Simulation summary

Ag3Al4 [I4mm]; r²SCAN; cell volume per atom 16.4 A^3/atom
YCr2SiC(100) [Cmcm], YCr2SiC-terminated, with YCr2SiC beneath; r²SCAN; workfunction 4.03 eV